Simulation summary

* Au4Ag in C2/m: SevenNet-l3i5 (machine-learned potential) (remark: doubtful) unit cell volume (10 atoms) 181.2 Å³, volume per atom 18.12 Å³
* monoclinic Ti$_6$Rh$_2$N in P2$_1$/c: r2SCAN volume of the unit cell (18 atoms) 267.5 Å³